Sc6MoAs2 (space group P-62m) by DFT (r2SCAN) => unit cell volume (9 atoms) 185.8 Å³
tin disulfide (SnS2) (space group Pa-3) by PET-OMat-S (machine-learned potential) => unit cell volume 320.4 Å³, number of atoms in the cell 12
RuPoBr6 (space group P-1) by r2SCAN+rVV10 => unit cell volume 954.9 Å³, number of atoms in the cell 32
TaAu (space group Cmme) by WC => unit cell volume (Z = 4) 139.7 Å³
KFeBr4 (space group P4/mmm) by DFT (r2SCAN) => unit cell volume (Z = 1) 211.8 Å³
CsKZrF6 (space group F-43m) by r2SCAN0 => unit cell volume (Z = 4) 783.7 Å³
Cs2PdF4 (space group P4/mmm) by r2SCAN+rVV10 => unit cell volume (7 atoms) 165.7 Å³
tetrafluorophosphorane (PHF4) (space group Cmcm) by r2SCAN+rVV10 => unit cell volume (24 atoms) 297.4 Å³
protactinium pentoxide (Pa2O5) (space group I4/m) by DFT (r2SCAN) => unit cell volume 384.7 Å³, number of formula units Z 4
GeSi2N4 (space group I-42d) by DFT (PBE) => unit cell volume (Z = 4) 289.5 Å³
NbWAl10 (space group P312) by DFT (PBEsol) => unit cell volume (Z = 1) 186.7 Å³
TaNbP2 (space group Pmmn) by SevenNet-l3i5 (machine-learned potential) => unit cell volume (8 atoms) 129.7 Å³
GeSi2O6 (space group C2) by rigid-ion Morse (force field) => unit cell volume (18 atoms) 247.3 Å³
tantalum (Ta) (space group Fd-3m) by TM => unit cell volume 443.0 Å³, number of atoms in the cell 24
PbHg4S5 (space group Imm2) by MACE-MPA-0 (machine-learned potential) => unit cell volume 574.0 Å³, number of atoms in the cell 20
Mn3Co2IrGe6 (space group Cmmm) by MACE-MPA-0 (machine-learned potential) => unit cell volume 359.2 Å³, number of atoms in the cell 24
hexagonal yttrium fluorosulfide by DFT (r2SCAN) => unit cell volume (12 atoms) 237.2 Å³, volume per atom 19.77 Å³
ZrW2 (space group Fd-3m) by DFT (r2SCAN) => unit cell volume (24 atoms) 444.5 Å³
Mn3Co3GaSn (space group P4mm) by optB86b-vdW => unit cell volume 100.4 Å³, number of formula units Z 1, volume per atom 12.55 Å³
NaCrSe2 (space group R-3m) by r2SCAN+rVV10 => unit cell volume (hexagonal axes) 244.8 Å³, number of atoms in the cell 12, volume per atom 20.40 Å³
W2MoSe6 (space group Cmcm) by r2SCAN+rVV10 => unit cell volume (Z = 4) 744.1 Å³
Sn3Ge3P8 (space group R3) by DFT (r2SCAN) => unit cell volume (hexagonal axes) 950.8 Å³, number of atoms in the cell 42, volume per atom 22.64 Å³
In3GaO6 (space group R3) by MACE-MPA-0 (machine-learned potential) => unit cell volume (hexagonal axes) 370.1 Å³, number of atoms in the cell 30
Pd2AgSn (space group P4/mmm) by OFR2 => unit cell volume (4 atoms) 66.49 Å³